Crystal  Space group  System  Functional  Result
Ge2LaRuSi  #107  -  r2SCAN  DOS(EF) 0.37 per eV per atom
CaCo2GeSi  #107  neutral Ge monovacancy, 25-atom simulation cell  HSE06  DOS within ~0.4 eV of EF 0.361 states/eV per atom
AsS3Zn  #12  -  rVV10  computed minimum direct band gap 1.356 eV
NaO12P3Sn2  #148  -  r2SCAN  E_form -2.27 eV per atom
C4NbZr3 (0001) surface  #166  outermost layer a half layer of Nb, subsurface C  r2SCAN  mean of the two principal surface stresses (tension positive) -2.7 N/m
Sr3Al2As3P  C2  +2.4% uniaxial strain along [100]  PET-OMat-S (machine-learned potential)  softest optical mode frequency at q = 0 (negative if unstable) 55.37 1/cm
Ag2F8HgSn  #10  -  r2SCAN shifted to the HSE06 gap  n(0) 1.61; electronic dielectric constant 2.59; n at 589 nm 1.64; zero-frequency electronic birefringence Δn(0) 0.107; optical birefringence at 589 nm 0.133; E_onset (direct absorption, α = 1/μm) 3.05 eV
ordered GaTe0.5S0.5  #186  biaxially strained by +0.8% in the (0001) plane  DSH  computed minimum direct band gap 1.823 eV
Ca5Ga2Sn5  #12  -  r2SCAN  ρλ product along the least favorable axis 39.8 ×10⁻¹⁶ Ω m²
zirconium germanate  #119  with the lattice vectors of ZrSnO4  DD-RSH-CAM  computed energy gap 5.06 eV
vanadyl trifluoride  #14  neutral O monovacancy, oxygen chemical potential at its upper limit  r2SCAN+rVV10  formation enthalpy 2.62 eV
Ba2MoO6Sm  #12  -  r2SCAN+U  G 42 GPa; E 115 GPa